Crystal; Space group; Functional; Remark; Piezoelectric stress constant (e14) [C/m2]; Piezoelectric stress constant (e22) [C/m2]
CaSiTeO6; P312; r2SCAN meta-GGA; signs depend on the cell's orientation; -0.13; -0.20